Calculated properties

- TaNbVW (space group Pmmm): r²SCAN zz component of the W electric-field-gradient tensor in its principal axis system 5.87 ×10²¹ V/m², electric field gradient asymmetry η at the tungsten nucleus 0.17
- RbZnScCl6 (space group P-31c): r2SCAN+rVV10 zz component of the Cl electric-field-gradient tensor in its principal axis system -6.34 ×10²¹ V/m², electric field gradient asymmetry η at the chlorine nucleus 0.53, magnitude of CQ(Cl) 12.5 MHz, highest zero-field quadrupole resonance frequency of the Cl nuclei 6.54 MHz
- LiBiCu2O4 (space group P4/nmm): r2SCAN+U zz component of the Li electric-field-gradient tensor in its principal axis system -0.112 ×10²¹ V/m², electric field gradient asymmetry η at the lithium nucleus 0.28, magnitude of CQ(Li) 0.109 MHz, highest zero-field quadrupole resonance frequency of the Li nuclei 0.055 MHz, zz component of the Bi electric-field-gradient tensor in its principal axis system -50.3 ×10²¹ V/m², electric field gradient asymmetry η at the bismuth nucleus 0.10
- C10H22Cl2CuN2O8S2 (space group P-1): r2SCAN+rVV10 zz component of the Cl electric-field-gradient tensor in its principal axis system 0.40 ×10²¹ V/m², electric field gradient asymmetry η at the chlorine nucleus 0.88, magnitude of CQ(Cl) 0.783 MHz, highest zero-field quadrupole resonance frequency of the Cl nuclei 0.439 MHz
- Fe3Ta2Se8 (space group Pbam): r²SCAN zz component of the Ta electric-field-gradient tensor in its principal axis system -12.3 ×10²¹ V/m², electric field gradient asymmetry η at the tantalum nucleus 0.52, magnitude of CQ(Ta) 944 MHz, highest zero-field quadrupole resonance frequency of the Ta nuclei 196 MHz
- Au2GeP2 (space group C2/m): r²SCAN zz component of the Ge electric-field-gradient tensor in its principal axis system -3.11 ×10²¹ V/m², magnitude of CQ(Ge) 14.8 MHz, highest zero-field quadrupole resonance frequency of the Ge nuclei 2.46 MHz, zz component of the P electric-field-gradient tensor in its principal axis system 4.85 ×10²¹ V/m², electric field gradient asymmetry η at the phosphorus nucleus 0.64
- LaBiOS2 (space group P4/nmm): r2SCAN+rVV10 zz component of the La electric-field-gradient tensor in its principal axis system 10.4 ×10²¹ V/m², electric field gradient asymmetry η at the lanthanum nucleus 0.00, magnitude of CQ(La) 51.6 MHz, highest zero-field quadrupole resonance frequency of the La nuclei 11.1 MHz, zz component of the Bi electric-field-gradient tensor in its principal axis system -60.9 ×10²¹ V/m², electric field gradient asymmetry η at the bismuth nucleus 0.00
- FeIr3 (space group Imm2): r²SCAN zz component of the Fe electric-field-gradient tensor in its principal axis system -1.32 ×10²¹ V/m²
- WRh8 (space group I4/mmm): r²SCAN zz component of the W electric-field-gradient tensor in its principal axis system -2.09 ×10²¹ V/m², electric field gradient asymmetry η at the tungsten nucleus 0.00
- Gd2Mg3Ni2 (space group Cmmm): r²SCAN zz component of the Gd electric-field-gradient tensor in its principal axis system 3.46 ×10²¹ V/m², electric field gradient asymmetry η at the gadolinium nucleus 0.55, magnitude of CQ(Gd) 106 MHz, highest zero-field quadrupole resonance frequency of the Gd nuclei 55.7 MHz, zz component of the Ni electric-field-gradient tensor in its principal axis system 5.60 ×10²¹ V/m², electric field gradient asymmetry η at the nickel nucleus 0.78
- Sr2Cu3ZnSb4 (space group P-4m2): r²SCAN zz component of the Sr electric-field-gradient tensor in its principal axis system 1.72 ×10²¹ V/m², electric field gradient asymmetry η at the strontium nucleus 0.47, magnitude of CQ(Sr) 12.7 MHz, highest zero-field quadrupole resonance frequency of the Sr nuclei 2.08 MHz, zz component of the Zn electric-field-gradient tensor in its principal axis system -1.27 ×10²¹ V/m², electric field gradient asymmetry η at the zinc nucleus 0.00
- C13H8BrNOS (space group P21): r2SCAN+rVV10 zz component of the O electric-field-gradient tensor in its principal axis system 15.8 ×10²¹ V/m², electric field gradient asymmetry η at the oxygen nucleus 0.48, magnitude of CQ(O) 9.76 MHz, highest zero-field quadrupole resonance frequency of the O nuclei 2.81 MHz, zz component of the N electric-field-gradient tensor in its principal axis system -7.15 ×10²¹ V/m², electric field gradient asymmetry η at the nitrogen nucleus 0.53
- CaMnSn (space group P4/nmm): r²SCAN zz component of the Ca electric-field-gradient tensor in its principal axis system 0.34 ×10²¹ V/m², electric field gradient asymmetry η at the calcium nucleus 0.00, magnitude of CQ(Ca) 0.331 MHz, highest zero-field quadrupole resonance frequency of the Ca nuclei 0.071 MHz, zz component of the Mn electric-field-gradient tensor in its principal axis system 0.47 ×10²¹ V/m², electric field gradient asymmetry η at the manganese nucleus 0.00
- RbTlCuI3 (space group Cmcm): r2SCAN+rVV10 zz component of the Rb electric-field-gradient tensor in its principal axis system -0.56 ×10²¹ V/m², electric field gradient asymmetry η at the rubidium nucleus 0.54, magnitude of CQ(Rb) 1.82 MHz, highest zero-field quadrupole resonance frequency of the Rb nuclei 0.952 MHz, zz component of the Tl electric-field-gradient tensor in its principal axis system -5.10 ×10²¹ V/m², electric field gradient asymmetry η at the thallium nucleus 0.39
- SrPdSbO6 (space group P312): r²SCAN zz component of the Sr electric-field-gradient tensor in its principal axis system -5.83 ×10²¹ V/m², electric field gradient asymmetry η at the strontium nucleus 0.00, magnitude of CQ(Sr) 43.0 MHz, highest zero-field quadrupole resonance frequency of the Sr nuclei 7.17 MHz, zz component of the Sb electric-field-gradient tensor in its principal axis system 5.29 ×10²¹ V/m², electric field gradient asymmetry η at the antimony nucleus 0.00
- V5RhIr4 (space group P4/mmm): r²SCAN zz component of the Rh electric-field-gradient tensor in its principal axis system 4.56 ×10²¹ V/m², electric field gradient asymmetry η at the rhodium nucleus 0.00